LaCoTeO6 (P312) / r2SCAN+U (remark: signs depend on the cell's orientation) / piezoelectric coefficient d<sub>14</sub> -8.0 pC/N / piezoelectric coefficient d<sub>22</sub> -4.3 pC/N
AgAsO<sub>2</sub> (No. 5) / DFT-r2SCAN (remark: signs depend on the cell's orientation) / piezoelectric coefficient d<sub>34</sub> -1.2 pC/N / piezoelectric coefficient d<sub>36</sub> -0.3 pC/N
AlCaSiN<sub>3</sub> (No. 4) / DFT-r2SCAN (remark: signs depend on the cell's orientation) / piezoelectric coefficient d<sub>14</sub> 1.5 pC/N / piezoelectric coefficient d<sub>16</sub> 1.7 pC/N / piezoelectric coefficient d<sub>21</sub> 0.9 pC/N / piezoelectric coefficient d<sub>22</sub> -1.6 pC/N / piezoelectric coefficient d<sub>23</sub> 1.3 pC/N / piezoelectric coefficient d<sub>25</sub> 0.0 pC/N
ordered In<sub>0.25</sub>Al<sub>0.75</sub>P (No. 215) / DFT-r2SCAN (remark: signs depend on the cell's orientation) / piezoelectric coefficient d<sub>14</sub> 0.2 pC/N
KBPO<sub>4</sub>F (No. 9) / DFT-r2SCAN (remark: signs depend on the cell's orientation) / piezoelectric coefficient d<sub>31</sub> -0.6 pC/N / piezoelectric coefficient d<sub>32</sub> 0.4 pC/N / piezoelectric coefficient d<sub>33</sub> -3.0 pC/N / piezoelectric coefficient d<sub>35</sub> -1.4 pC/N